Formula	Symmetry	Case	Method	Remark	Result
AgCuSe	Pnma	-	r2SCAN	-	energy offset between the first and second valence bands 0.00 eV
argutite (germanium(IV) oxide)	-	Sb at the Ge position next to a vacant O site	r2SCAN	-	energy of the lowest-lying structure found with net charge +3 and pair distance 3.35 Å, referenced to the closest pair -0.91 eV; energy of the lowest-lying structure found with net charge +3 and pair distance 3.45 Å, referenced to the closest pair -0.97 eV; energy of the lowest-lying structure found with net charge +3 and pair distance 3.93 Å, referenced to the closest pair -0.99 eV; energy of the lowest-lying structure found with net charge +3 and pair distance 4.33 Å, referenced to the closest pair -0.80 eV; energy of the lowest-lying structure found with net charge +3 and pair distance 4.41 Å, referenced to the closest pair -1.03 eV
Ca3BN2I3	R32	-	r2SCAN+rVV10	-	B/G ratio 1.80; speed of longitudinal sound waves 3.52 km s⁻¹; transverse acoustic velocity 1.99 km s⁻¹; Debye sound velocity vD 2.21 km s⁻¹; ΘD 219 K; glass limit of κ_lat 0.46 W/m-K
AgSn4Se8	No. 166	-	r2SCAN+rVV10	-	plasma frequency ωp 2.73 eV; Fermi velocity vF (rms) 6.91 ×10⁵ m/s; figure of merit ρ0λ 47.2 ×10⁻¹⁶ Ω m²; lowest plasma frequency ωp 2.13 eV; ωp,max 2.98 eV; electrical resistivity times electron mean free path (ρ·λ) for transport along the best axis 40.1 ×10⁻¹⁶ Ω m²
ZnPSeS2	No. 12	-	r2SCAN+rVV10	-	computed band gap 2.16 eV
Hg3SSe2	No. 156	-0.8% uniaxial strain along [11-20]	r2SCAN	-	mean lateral strain ε_lat 0.307 %
Rb3Pb2PuS6	No. 12	-	r2SCAN+rVV10	-	separation of the two highest valence bands in the VBM spin channel 0.29 eV
HfCoRhCu	Pmmm	-	r2SCAN	-	C11 247 GPa; C12 147 GPa; C13 160 GPa; C22 266 GPa; C23 122 GPa; C33 305 GPa
B2N2Se	No. 3	-	r2SCAN	-	E_form -1.08 eV atom⁻¹
BiSb3SeTe5	No. 6	-	PET-OMat-S+D3(BJ) (machine-learned potential)	without LO-TO splitting	highest phonon wavenumber at q = 0 (without LO–TO splitting) 166 cm⁻¹
Sr2Pt4Zn3Al	No. 115	-	PBEsol	-	E_form -0.72 eV atom⁻¹
V2Rh3Pt3	Pmmm	-	r2SCAN	-	mean net atomic charge of V from Bader analysis 1.35 e; mean net atomic charge of Rh from Bader analysis -0.25 e; mean net atomic charge of Pt from Bader analysis -0.65 e
InHfSbO6	P-31c	-	r2SCAN	-	zz component of the O electric-field-gradient tensor in its principal axis system 8.75 ×10²¹ V/m²; electric field gradient asymmetry η at the oxygen nucleus 0.73; abs(CQ) for O 5.42 MHz; highest O NQR frequency 1.50 MHz
C16H14N2O2	No. 2	-	r2SCAN+rVV10	-	volume 8.9 Å^3/atom
orthorhombic Gd2TiO5	-	-	HSE06	-	high-frequency dielectric constant 3.95; n 1.99; birefringence magnitude 0.021; R (below Eg) 0.109; high-frequency polarizability α∞ 13.2 Å³ per formula unit
RbGe2Cl5	No. 63	-	r2SCAN+rVV10	-	electron effective mass along [100] 0.10 m_0; electron effective mass along c 2.0 m_0; electron mass parallel to the b-axis 4.6 m_0
CsLuS2	No. 194	-	r2SCAN+rVV10 shifted to the HSE06 gap	-	photon energy at which the direct absorption coefficient reaches 1 μm⁻¹ 3.90 eV; computed absorption edge offset above Eg 0.85 eV; photon energy at which the direct absorption coefficient reaches 10 μm⁻¹ 4.03 eV; direct contribution to the absorption coefficient at 589 nm 0.00 per μm; theoretical maximum power conversion efficiency of a 0.5 μm thick solar cell from direct absorption 0.1 %
YNb2Pd9	I4/mmm	-	r2SCAN	-	volume 16.0 Å^3/atom
Pd3S2	No. 155	-	r2SCAN	-	density ρ 7.41 g/cc; energy relative to competing phases 114 meV per atom; atomization energy per atom 3.92 eV atom⁻¹; N(EF) 0.36 per eV per atom
cubanite (CuFe2S3)	Pnma	-	r2SCANh	-	E_form -0.64 eV atom⁻¹
La5RhS4	No. 139	-	r2SCAN+rVV10	-	nearest-neighbour La–Rh distance 2.88 angstrom; nearest-neighbour La–S distance 2.94 angstrom
CaLa2TiO6	No. 14	(010) surface, O termination above O and LaO	r2SCAN	-	ESS − EV (filled surface states) 0.37 eV; directionally averaged tensile surface stress 0.8 N/m
Mg4Al	No. 71	-	PET-OMAD-S (machine-learned potential)	-	K0 38 GPa
Nb2C (niobium hemicarbide)	No. 164	(01-11) surface, Nb termination above C	r2SCAN	-	shift of the outer Nb atoms toward the vacuum, relative to the slab midplane -0.14 angstrom